the Wannier-Mott model (on r2SCAN's masses and permittivity) run on AlSeBr in R3m finished: Wannier-Mott exciton binding energy = 0.152 eV, exciton radius in the hydrogenic Wannier-Mott model = 11.5 angstrom